formula & space group & functional & result \\
\hline
NaIBr2 & P63/mmc & GGA-PBEsol & unit cell volume 297.0 Å³; number of atoms in the cell 8; volume per atom 37.12 Å³ \\
Ag$_2$InGaTe$_4$ & I-42m, No. 121 & PET-OMat-S (machine-learned potential) & unit cell volume 533.9 Å³; number of formula units Z 2; volume per atom 33.37 Å³ \\
KNiNp$_2$S$_4$ & Cmcm, No. 63 & r2SCAN meta-GGA & unit cell volume (32 atoms) 742.1 Å³ \\
Sb2SSe2 & R3m & r2SCAN+D3(BJ) & cell volume V (hexagonal axes, Z = 3) 391.3 Å³ \\
LaRuGeSi2 & Fmm2 & HSE06 hybrid DFT & cell volume V (20 atoms) 369.3 Å³ \\
YAuSn & P6$_3$mc, No. 186 & DFT-LDA & volume of the conventional unit cell (Z = 2) 133.8 Å³; volume per atom 22.30 Å³ \\
Ca$_2$RhOsO$_6$ & P2$_1$/c, No. 14 & r2SCAN meta-GGA & unit cell volume 228.8 Å³; number of atoms in the cell 20 \\
δ-WN & - & GGA-PBE & unit-cell volume (Z = 1) 20.63 Å³ \\
rhombohedral AgBiSe$_2$ & - & r2SCAN meta-GGA & unit cell volume (hexagonal axes, Z = 3) 298.1 Å³; volume per atom 24.84 Å³ \\
La2SnPbO2 & P4mm & BEEF-vdW & volume of the conventional unit cell 147.3 Å³; number of atoms in the cell 6 \\
Zn3PI2Br & Pm & HSEsol & cell volume V (7 atoms) 195.0 Å³ \\
Ga$_3$Al$_3$AsP$_5$ & Cm, No. 8 & GFN1-xTB (tight binding) & volume of the unit cell 528.0 Å³; number of atoms in the cell 24 \\